DFT results

[r2SCAN meta-GGA] B-type Tm2SiO5 (remark: 4f moments left out): net moment = 0.00 μB/formula unit
[r2SCAN meta-GGA] Cu3CrTe3S in R3m: net moment = 0.00 μB/formula unit
[r2SCAN meta-GGA] A-site-ordered perovskite SrCu3Ru4O12: net moment = 5.0 μB/formula unit
[r2SCAN+U] spiroffite-type Co2Te3O8: net moment = 0.00 μB/formula unit
[rev-vdW-DF2] CsRbS in Pnma: net moment = 0.00 μB/formula unit
[r2SCAN meta-GGA] molybdenum rhenium boride (MoRe2B) in Cmcm: net moment = 0.00 μB/formula unit
[PBE+U] thallium chromium molybdenum oxide (TlCrMo2O8) in P-3m1 (remark: other calculations of this phase find no net moment): net moment = 3.0 μB/formula unit
[r2SCAN meta-GGA] strontium manganese nitride (SrMn2N4) in I422: net moment = 0.00 μB/formula unit
[WC] intermetallic CoNi4 in C2/m (remark: another spin order may be lower): net moment = 4.22 μB/formula unit
[AM05] thallium lithium iron fluoride (Tl2LiFeF6) in P-3m1 (remark: another spin order may be lower): net moment = 5.0 μB/formula unit
[vdW-DF3-opt2] GeSe2 in P-3m1: net moment = 0.00 μB/formula unit
[r2SCAN+SOC] Cu3Au-type MnPd3 (remark: other calculations of this phase find no net moment): net moment = 4.91 μB/formula unit
[PBEsol+SOC] intermetallic Hf5Co3 in P4/mmm (remark: another spin order may be lower): net moment = 1.26 μB/formula unit
[r2SCAN+SOC] intermetallic Hf2CoAl3 in P63/mmc: net moment = 1.71 μB/formula unit
[r2SCAN meta-GGA] samarium tantalum carbide (SmTaC2) in R-3m (remark: 4f moments left out): net moment = 0.00 μB/formula unit
[r2SCAN meta-GGA] intermetallic ScNbSn in I4/mmm (remark: the magnetic order is undecided): net moment = 0.2 μB/formula unit
[r2SCAN meta-GGA] intermetallic MnAu4Bi in P4/mmm: net moment = 4.4 μB/formula unit
[SOGGA] strontium europium gold phosphide (SrEuAu2P2) in Imm2 (remark: another spin order may be lower): net moment = 7.03 μB/formula unit
[r2SCAN+rVV10] Tl(IO3)(SeO4) in P21: net moment = 0.00 μB/formula unit
[WC] intermetallic MnFePtNi in Pmmm (remark: not the ground state): net moment = 5.36 μB/formula unit
[DFT (PBEsol)] HfWTi2O8 in P-4m2 (remark: another spin order may be lower): net moment = 1.11 μB/formula unit
[r2SCAN meta-GGA] platinum boride (Pt4B) in Pmma: net moment = 0.00 μB/formula unit
[HSEsol] Ir2WO6 in P42/mnm: net moment = 0.00 μB/formula unit
[r2SCAN meta-GGA] HfTi2Co4As4 in Pm: net moment = 0.00 μB/formula unit